Task: estimate the r2SCAN+U+rVV10 result for monoclinic Mn$_{2}$KCsCl$_{6}$ [C2/c].
Answer: total spin moment 0.00 μB/formula unit